Calculated properties

crystal; symmetry; method; remark; result
InGaPAs; P3m1; PBE+D3; -; "unit cell volume 99.18 Å³; number of atoms in the cell 4"
CdPbP2; I-42d; PET-MAD-S 1.6 (machine-learned potential); -; "unit cell volume 432.2 Å³; number of formula units Z 4"
TiRuO3 (titanium ruthenium oxide); R3c; MACE-MPA-0 (machine-learned potential); -; "unit cell volume (hexagonal axes) 313.2 Å³; number of formula units Z 6"
Mg2TiSiO6; Cm; PBE; -; unit cell volume (20 atoms) 201.9 Å³
LaNb3O9 (lanthanum niobium oxide); P63/m; r2SCAN; -; "unit cell volume (Z = 2) 452.4 Å³; volume per atom 17.40 Å³"
Zr3TaC2; Pm; PBEsol; -; "unit cell volume 94.95 Å³; number of atoms in the cell 6"
TiSe; P-6m2; MS2; -; unit cell volume (Z = 1) 33.73 Å³
BeCe2As2Te; P-6m2; SevenNet-l3i5 (machine-learned potential); doubtful: it relaxed to a cell whose proportions differ from the given one's by over 8%; unit cell volume (Z = 1) 187.2 Å³
HfPtSi (hafnium platinum silicide); Pnma; r2SCAN; -; unit cell volume (12 atoms) 192.0 Å³
Bi2Te2O; C2/m; SevenNet-l3i5+D3(BJ) (machine-learned potential); -; "unit cell volume 268.9 Å³; number of atoms in the cell 10; volume per atom 26.89 Å³"
LaZnSbN; R3m; MACE-MPA-0 (machine-learned potential); -; "unit cell volume (hexagonal axes) 280.2 Å³; number of formula units Z 3"
BaCeCl3F3; P-6; r2SCAN; -; unit cell volume (Z = 1) 167.1 Å³
Ca2YAgS4 (calcium yttrium silver sulfide); P2/m; r2SCAN; -; "unit cell volume 178.1 Å³; number of atoms in the cell 8"
Ga3As2Sb; Imm2; rev-vdW-DF2; -; "unit cell volume (Z = 2) 310.3 Å³; volume per atom 25.85 Å³"
BiTe (bismuth telluride); P63/mmc; PBEsol; -; "unit cell volume (Z = 4) 253.2 Å³; volume per atom 31.66 Å³"
BaSi2 (barium silicide); P6/mmm; PET-OMAD-S (machine-learned potential); -; "unit cell volume 73.22 Å³; number of formula units Z 1"
HfTiO4; I-4m2; r2SCAN; -; "unit cell volume 152.5 Å³; number of atoms in the cell 12"
trirutile MgBi2O6; -; TM; -; "unit cell volume (Z = 2) 232.0 Å³; volume per atom 12.89 Å³"
Er-Gd-Al compound Er4GdAl15; R-3m; PBE+U; -; "unit cell volume (hexagonal axes) 1150 Å³; number of formula units Z 3"
Au-Cu compound AuCu; Pmmn; r2SCAN+SOC; doubtful: it relaxed to a cell whose proportions differ from the given one's by over 8%; "unit cell volume 58.36 Å³; number of atoms in the cell 4; volume per atom 14.59 Å³"
LaNiRuSi2; I-4m2; r2SCAN+rVV10; -; "unit cell volume 168.9 Å³; number of atoms in the cell 10"
RbBC8; P-6; r2SCAN+rVV10; -; "unit cell volume 1660 Å³; number of formula units Z 12"
Ba2TiO4 (barium titanium oxide); I4/mmm; r2SCAN; -; "unit cell volume 214.2 Å³; number of formula units Z 2"
Ti-Pd-Ni-Al compound TiPdNiAl; F-43m; EAM (force field); -; "unit cell volume (16 atoms) 246.7 Å³; volume per atom 15.42 Å³"